InBPAs (P3m1) by PET-OMAD-S (machine-learned potential) => softest optical mode frequency at q = 0 (negative if unstable) 73.38 cm^-1, average linear CTE at room temperature 7.921 ×10⁻⁶ K⁻¹, linear thermal expansion coefficient perpendicular to the c axis at room temperature 13.51 ×10⁻⁶ K⁻¹, linear thermal expansion coefficient parallel to the c axis at room temperature -3.249 ×10⁻⁶ K⁻¹, Grüneisen constant γ at room temperature 0.987, molar heat capacity at constant pressure and 300 K 83.80 J/(mol K)
CsK2Cu2F7 (#139) by r2SCAN => ΔE_hull 58 meV per atom, energy of cohesion 3.79 eV atom⁻¹, total density of states (TDOS) at EF 0.16 per eV per atom, γ_band 4.6 mJ/(mol K²), density 4.31 g/cm³
Tm5Sb3 (Pnma) by r²SCAN+rVV10 (remark: 4f levels left out) => ΔE_hull 0.0 meV per atom, total density of states (TDOS) at EF 0.62 per eV per atom, γ_band 11.68 mJ/(mol K²), density 9.57 g/cm³, ΔHf (incl. SOC) -1.045 eV atom⁻¹
Ca2CrP3 (#2), -2% biaxial strain in the (001) plane by PBEsol+DMFT => Sommerfeld parameter γ 8.064 mJ/(mol K²)